Calculated properties

PET-OMat-S (machine-learned potential) run on Ag3Ni (C2/m, no. 12) finished: volume of the conventional unit cell (8 atoms) = 127.9 Å³, volume per atom = 15.99 Å³